Computed values

## tetragonal barium tantalum oxide (BaTa$_{2}$O$_{6}$) [P4/mmm]
G0W0 from r2SCAN, with spin-orbit coupling where it matters, at 300 K results
DOS mass of electrons m$_{de}$ from G0W0 quasiparticle bands: 0.67 mₑ